Simulation summary

- ZrTa2N (P4/nmm): r2SCAN E_hull 36 meV per atom, cohesive energy (E_coh) 7.54 eV atom⁻¹, electronic density of states at the Fermi level N(EF) 0.62 per eV per atom, Sommerfeld parameter γ from the bare DOS at EF 5.84 mJ/(mol K²), density 12.59 g/cm^3, SOC-corrected formation energy -0.948 eV atom⁻¹
- Ba2Rh3O9 (I23): r2SCAN E_hull 10 meV per atom, cohesive energy (E_coh) 4.81 eV atom⁻¹, electronic density of states at the Fermi level N(EF) 0.40 per eV per atom, Sommerfeld parameter γ from the bare DOS at EF 13.2 mJ/(mol K²), density 5.82 g/cm^3
- Ba9Pb3N2 (P-3m1): r2SCAN E_hull 0.0 meV per atom, cohesive energy (E_coh) 3.34 eV atom⁻¹, electronic density of states at the Fermi level N(EF) 0.22 per eV per atom, Sommerfeld parameter γ from the bare DOS at EF 7.3 mJ/(mol K²), density 6.00 g/cm^3, SOC-corrected formation energy -0.747 eV atom⁻¹
- Y5Zr3Ni16As12 (P-62m): r2SCAN E_hull 0.0 meV per atom, cohesive energy (E_coh) 4.96 eV atom⁻¹, electronic density of states at the Fermi level N(EF) 0.50 per eV per atom, Sommerfeld parameter γ from the bare DOS at EF 42.1 mJ/(mol K²), density 7.79 g/cm^3
- Ta6NiRh5 (Immm): r2SCAN E_hull 45 meV per atom, cohesive energy (E_coh) 7.07 eV atom⁻¹, electronic density of states at the Fermi level N(EF) 0.72 per eV per atom, Sommerfeld parameter γ from the bare DOS at EF 20.4 mJ/(mol K²), density 14.95 g/cm^3, SOC-corrected formation energy -0.444 eV atom⁻¹
- Rh5Pt3 (P4/mmm): r2SCAN E_hull 4 meV per atom, cohesive energy (E_coh) 5.55 eV atom⁻¹, electronic density of states at the Fermi level N(EF) 1.43 per eV per atom, Sommerfeld parameter γ from the bare DOS at EF 27.04 mJ/(mol K²), density 15.94 g/cm^3, SOC-corrected formation energy -0.026 eV atom⁻¹
- ZrTi4S8 (R-3m): r2SCAN E_hull 21 meV per atom, cohesive energy (E_coh) 5.35 eV atom⁻¹, electronic density of states at the Fermi level N(EF) 0.53 per eV per atom, Sommerfeld parameter γ from the bare DOS at EF 16.1 mJ/(mol K²), density 3.65 g/cm^3
- Ti2PdPt (Cmmm): r2SCAN E_hull 24 meV per atom, cohesive energy (E_coh) 5.57 eV atom⁻¹, electronic density of states at the Fermi level N(EF) 0.70 per eV per atom, Sommerfeld parameter γ from the bare DOS at EF 6.60 mJ/(mol K²), density 10.71 g/cm^3, SOC-corrected formation energy -0.775 eV atom⁻¹
- FeRh5Ir2 (I4/mmm): r2SCAN E_hull 30 meV per atom, cohesive energy (E_coh) 5.82 eV atom⁻¹, electronic density of states at the Fermi level N(EF) 0.91 per eV per atom, Sommerfeld parameter γ from the bare DOS at EF 17.20 mJ/(mol K²), density 14.43 g/cm^3, SOC-corrected formation energy -0.058 eV atom⁻¹
- Ta2CAs (P63/mmc): r2SCAN E_hull 0.0 meV per atom, cohesive energy (E_coh) 7.27 eV atom⁻¹, electronic density of states at the Fermi level N(EF) 0.28 per eV per atom, Sommerfeld parameter γ from the bare DOS at EF 2.68 mJ/(mol K²), density 13.12 g/cm^3, SOC-corrected formation energy -0.661 eV atom⁻¹
- Mn2Ga3 (P-3m1): r2SCAN E_hull 53 meV per atom, cohesive energy (E_coh) 3.15 eV atom⁻¹, electronic density of states at the Fermi level N(EF) 0.34 per eV per atom, Sommerfeld parameter γ from the bare DOS at EF 4.05 mJ/(mol K²), density 6.63 g/cm^3
- Ba2Pd6BP (R-3m): r2SCAN E_hull 70 meV per atom, cohesive energy (E_coh) 4.45 eV atom⁻¹, electronic density of states at the Fermi level N(EF) 0.40 per eV per atom, Sommerfeld parameter γ from the bare DOS at EF 9.3 mJ/(mol K²), density 8.36 g/cm^3
- Mg5Pd2Pt (Pbam): r2SCAN E_hull 48 meV per atom, cohesive energy (E_coh) 3.42 eV atom⁻¹, electronic density of states at the Fermi level N(EF) 0.28 per eV per atom, Sommerfeld parameter γ from the bare DOS at EF 5.28 mJ/(mol K²), density 6.50 g/cm^3, SOC-corrected formation energy -0.608 eV atom⁻¹
- Cs3TlMn2Cl9 (P-3m1): r2SCAN+U+rVV10 E_hull 27 meV per atom, electronic density of states at the Fermi level N(EF) 0.11 per eV per atom, Sommerfeld parameter γ from the bare DOS at EF 4.1 mJ/(mol K²), density 4.03 g/cm^3, SOC-corrected formation energy -1.807 eV atom⁻¹
- Ti3VAl2 (P-3m1): r2SCAN E_hull 1 meV per atom, cohesive energy (E_coh) 4.66 eV atom⁻¹, electronic density of states at the Fermi level N(EF) 0.60 per eV per atom, Sommerfeld parameter γ from the bare DOS at EF 8.46 mJ/(mol K²), density 4.30 g/cm^3
- Ba6PdPtAu (P-31c): r2SCAN E_hull 5 meV per atom, cohesive energy (E_coh) 3.40 eV atom⁻¹, electronic density of states at the Fermi level N(EF) 0.56 per eV per atom, Sommerfeld parameter γ from the bare DOS at EF 11.79 mJ/(mol K²), density 5.35 g/cm^3, SOC-corrected formation energy -0.558 eV atom⁻¹